* Be₂TaN₃ (No. 9): r2SCAN ΔH_f -1.21 eV atom⁻¹
* ZrNiIr (No. 74), slab: large: RPBE (remark: +1.06 eV and +0.93 eV on other faces) RPBE ΔE_ads(*C) 1.30 eV
* amorphous Mo₅₂Zr₄₈ (at.%): r2SCAN (remark: a learned potential made the glass) density 8.048 g/cm³, average atomic coordination 12.683, mean bond length ⟨d⟩ 3.048 Å, formation energy per atom 0.163 eV atom⁻¹
* H2InCl5 (P1): r²SCAN+D3(BJ) average volume per atom 23.7 Å³ per atom